According to r2SCAN+rVV10, K₃SnSb₃ in Cm has a cell volume V of 521.9 Å³ and a number of formula units Z of 2.
At the r2SCAN+rVV10 level, RuNi₂Cu in P-6m2 shows a cell volume V of 46.12 Å³ and a number of formula units Z of 1.
At the PET-OMat-S (machine-learned potential) level, FeRh₄AuGa₂ in P4/mmm (remark: doubtful: it relaxed to a cell whose proportions differ from the given one's by over 8%) shows a cell volume V (8 atoms) of 115.6 Å³ and a volume per atom of 14.45 Å³.
According to GFN1-xTB (tight binding), In₆BAs₇ in R3m has a cell volume V (hexagonal axes) of 1087 Å³ and a number of atoms in the cell of 42.
According to GGA-PBE, MgCdZn2O4 in P3m1 has a cell volume V of 107.4 Å³ and a number of formula units Z of 1.
At the r²SCAN level, ScMnCo₄Al₂ in P4/mmm shows a cell volume V of 99.68 Å³, a number of formula units Z of 1 and a volume per atom of 12.46 Å³.
At the r2SCAN+rVV10 level, ZrW₄Se₁₀ in P-3m1 shows a cell volume V (Z = 1) of 321.1 Å³.
According to r2SCAN+rVV10+SOC, MgCd₂ZnTe₄ in R3m has a cell volume V (hexagonal axes) of 783.7 Å³ and a number of formula units Z of 3.
At the optB88-vdW level, ScNiPdIn in F-43m shows a cell volume V (16 atoms) of 265.9 Å³.
According to GGA-PBEsol, CaZn2PI3 in Pm has a cell volume V of 225.8 Å³ and a number of formula units Z of 1.
At the r²SCAN level, ZrIrLiAl in F-43m shows a cell volume V (Z = 4) of 249.9 Å³.
At the GGA-PBE level, Ge₅Si₉ in R3m shows a cell volume V (hexagonal axes) of 902.6 Å³, a number of formula units Z of 3 and a volume per atom of 21.49 Å³.
According to r²SCAN, ScTi2Ni4Pd5 in P4/mmm has a cell volume V (Z = 1) of 163.3 Å³ and a volume per atom of 13.61 Å³.
According to GGA-PBEsol, CoNbO₄ in Cmmm has a cell volume V of 120.4 Å³ and a number of atoms in the cell of 12.
At the HSE level, CoPdNi2 in R-3m (remark: doubtful: the cell isn't fully relaxed) shows a cell volume V (hexagonal axes, Z = 3) of 149.6 Å³.
According to r2SCAN+SOC, Y₅Ag in P4/mmm has a cell volume V of 181.9 Å³ and a number of atoms in the cell of 6.
According to GGA-PBEsol, CsSnTeS₂ in P1 has a cell volume V (10 atoms) of 353.6 Å³.
According to r2SCAN+rVV10, Ga₃N₂O₂F₁₁ in C2/m has a cell volume V (36 atoms) of 448.9 Å³.
At the r²SCAN level, Lu5Pt3 in P63/mcm shows a cell volume V (16 atoms) of 352.8 Å³ and a volume per atom of 22.05 Å³.
According to PBE0, CaHf(BO₃)₂ in R-3 has a cell volume V (hexagonal axes) of 339.0 Å³ and a number of formula units Z of 3.
At the r2SCAN+rVV10 level, NaNiPaTe₃ in P2₁/m shows a cell volume V of 343.1 Å³, a number of formula units Z of 2 and a volume per atom of 28.59 Å³.
According to MACE-MPA-0 (machine-learned potential), ZnIn2S2Te2 in P1 has a cell volume V of 212.2 Å³ and a number of atoms in the cell of 7.
At the r²SCAN level, BaBeO2 in R-3c shows a cell volume V (hexagonal axes, Z = 18) of 1099 Å³.
According to GGA-PBEsol, LaAgCuGa₃ in P-6m2 has a cell volume V (Z = 1) of 108.6 Å³.
According to BLYP, CsCl-type AuY has a cell volume V of 47.46 Å³, a number of formula units Z of 1 and a volume per atom of 23.73 Å³.
At the EAM (force field) level, AuAg in P-6m2 shows a cell volume V (Z = 1) of 33.69 Å³.
According to MACE-MPA-0 (machine-learned potential), BaCaMnO4 in I4mm has a cell volume V of 196.9 Å³, a number of formula units Z of 2 and a volume per atom of 14.06 Å³.
According to SG4, YAg₅Al₂ in I4/mmm has a cell volume V of 284.0 Å³, a number of atoms in the cell of 16 and a volume per atom of 17.75 Å³.
At the GGA-PBEsol level, Ba₅Pt₂Ga₂O₅ in I4/mmm shows a cell volume V (28 atoms) of 553.0 Å³.
At the MACE-MPA-0 (machine-learned potential) level, CsHBr₂ in I4/mcm shows a cell volume V (16 atoms) of 579.1 Å³.
According to r²SCAN, LiPaTiS₄ in Imma has a cell volume V (Z = 4) of 610.1 Å³ and a volume per atom of 21.79 Å³.
According to HSE, Zr₃CuZn₂ in P4/mmm has a cell volume V (6 atoms) of 108.9 Å³.